r2SCAN run on orthorhombic MoCoSi (Pnma) finished: energy released in the reaction with solid sulfur = 1.34 eV per S atom, first-step sulfur uptake by weight of starting material = 35.0 %